* O5TeW (P21, no. 4): r²SCAN volume of the conventional unit cell 215.2 Å³, number of formula units Z 2
* ScTiSnN (P-6m2): BEEF-vdW volume of the conventional unit cell 126.6 Å³, number of atoms in the cell 8, volume per atom 15.83 Å³
* CuFePd2 (P4/mmm, no. 123): MACE-MPA-0 (machine-learned potential) volume of the conventional unit cell (4 atoms) 55.64 Å³, volume per atom 13.91 Å³
* GeP2Pd2Se (P-1, no. 2): r2SCAN+rVV10 volume of the conventional unit cell (12 atoms) 219.8 Å³
* AlLaNi (P-62m, no. 189): vdW-DF2 volume of the conventional unit cell (9 atoms) 197.8 Å³, volume per atom 21.97 Å³
* O6Ru2V (P42/mnm, no. 136): r²SCAN volume of the conventional unit cell 183.8 Å³, number of atoms in the cell 18, volume per atom 10.21 Å³
* CdGe2Na2S6 (Cc, no. 9): vdW-DF-cx volume of the conventional unit cell (44 atoms) 1055 Å³
* AlCoCu4Pt (Pm, no. 6): EAM (force field) volume of the conventional unit cell 177.5 Å³, number of formula units Z 2
* Zn2AlO2N (Pca21): r²SCAN volume of the conventional unit cell (24 atoms) 271.0 Å³
* Cr2AlC (R3m): HISS volume of the conventional unit cell (hexagonal axes) 126.4 Å³, number of atoms in the cell 12
* BaN2Se2Sr4 (C2/m, no. 12): r2SCAN+D3(BJ) volume of the conventional unit cell (Z = 2) 484.9 Å³
* MgRuSn4 (I4/mcm, no. 140): r2SCAN+rVV10 volume of the conventional unit cell 512.9 Å³, number of atoms in the cell 24
* Br2MgMoTe2 (P3m1, no. 156): rev-vdW-DF2 volume of the conventional unit cell 157.2 Å³, number of formula units Z 1
* pyrite-type N2Si: HSE06 volume of the conventional unit cell (Z = 4) 86.30 Å³
* WTi2Si6 (C222): mBEEF volume of the conventional unit cell 242.9 Å³, number of atoms in the cell 18
* Hf3PdCoAuAl3 (P-6): r²SCAN volume of the conventional unit cell (Z = 1) 151.7 Å³, volume per atom 16.86 Å³